Computed values

InTaO<sub>4</sub> (indium orthotantalate) (I4<sub>1</sub>/a, #88) (using the BiTaO<sub>4</sub> cell parameters) was studied in HSE, where its min. optical phonon freq. at Γ (imag. as negative) equals -63.06 1/cm.
Sn<sub>5</sub>Ge<sub>2</sub>Si<sub>3</sub> (Imm2, #44) (-2.4% biaxial strain parallel to (100), zero out-of-plane strain) was studied in GGA-PBEsol (remark: without LO-TO splitting), where its highest optical phonon frequency at Γ equals 427 1/cm.
CsSbCl6 (R-3) (+2.4% biaxial strain in the (0001) plane) was studied in r²SCAN, where its cell volume per atom equals 32.1 Å³ per atom.
BaZrSb<sub>2</sub> (R-3m, #166) was studied in r²SCAN+rVV10, where its Sb 5p PDOS per atom integrated over occupied states equals 4.2 and its antimony 5p band centre (filled states only, Fermi level at zero) equals -2.15 eV.
YRh<sub>2</sub>In (Fm-3m, #225) was studied in r²SCAN, where its ΔE<sub>f</sub> equals -0.81 eV per atom.
Fe<sub>4</sub>Si<sub>3</sub>Ge<sub>3</sub> (C222, #21) (ε_[001] = -0.75%, uniaxial) was studied in GGA-PBEsol, where its cell volume per atom equals 12.4 Å³ per atom.
KGeH<sub>3</sub> (germylpotassium) (P2<sub>1</sub>/m, #11) was studied in r²SCAN, where its m<sub>e</sub>* equals 0.62 mₑ.
Within a photodiode's simulation (drift-diffusion, with HSE06's gap and AMSET on r²SCAN's bands), CaCdSe<sub>2</sub> (R-3m, #166) (wavelength: 355, thickness: 2000, diameter: 50, bias: 3, gap: HSE06, bands: semilocal) is found to have a photodiode 3 dB bandwidth of 5.59 GHz, a quantum efficiency under 355 nm illumination of 100 %, a bandwidth-efficiency product (BEP) of 5.59 GHz and a J<sub>sat</sub> of 476.9 A/cm².
When TiAl (γ, P4/mmm) is measured, the bulk modulus is 110 GPa (298 K). Within GGA-PBEsol, TiAl (titanium monoaluminide) (P6<sub>3</sub>/mmc, #194) is found to have a B<sub>0</sub> of 112 GPa.
Cd<sub>4</sub>ZnBe<sub>3</sub>S<sub>8</sub> (P1, #1) was studied in r²SCAN+rVV10, where its B<sub>0</sub> equals 77 GPa.
amorphous silicon zirconium oxynitride (Zr/(Si+Zr) = 0.14, N/(N+O) = 0.56) was studied in r²SCAN+rVV10 (remark: a learned potential made the glass), where its vibrational specific heat (harmonic, T = 500 K) equals 0.836 kJ/(kg K) and its vibrational specific heat (harmonic, T = 600 K) equals 0.892 kJ/(kg K).
Within DFT-LDA, cobalt on the nickel site (CoNi) in Y<sub>2</sub>NiN<sub>2</sub> (I4/mmm, #139) (1 out of 5) (remark: doubtful: it includes the strain energy of another functional's geometry) is found to have a substitution energy E<sub>sub</sub> of 0.57 eV.